Computed values

Q: What does r²SCAN+D3(BJ) give for MgPd6Zn5 (No. 65)?
A: The unit cell volume is 333.1 Å³, the number of atoms in the cell is 24 and the volume per atom is 13.88 Å³.